Simulation summary

Q: What does r²SCAN give for the (001) surface of HfZr2Si2 in P4/mbm (remark: on the Zr side of (001), C next to Zr, H to Hf and Zr)?
A: The DFT-r2SCAN energy of side-by-side CH4 dissociation products is -1.39 eV.